| Compound | Space group | Case | Method | Result |
|---|---|---|---|---|
| MAX-phase Mo₂GaC | - | [11̄00] axis strained uniaxially by +1% | r²SCAN | density of states within about 0.2 eV of the Fermi level 0.542 states/eV per atom; energy relative to the unstrained cell 0.828 meV/atom; uniaxial stress, positive in tension 2.049 GPa |
| cubic Sc₆Si₂C | Fm3̄m | (111) surface, 5.0 Å thick film | HSE | density of states within about 0.2 eV of the Fermi level 0.969 states/eV per atom |